Calculated properties

Q: What does r²SCAN+rVV10 give for Ba4PtP (space group P2/m)?
A: The monolayer total magnetic moment is 0.25 μB per formula unit, the monolayer thickness excluding van der Waals radii is 3.33 Å, the layer-to-layer distance in the crystal is 7.80 Å and the shortest interlayer contact is 5.12 Å.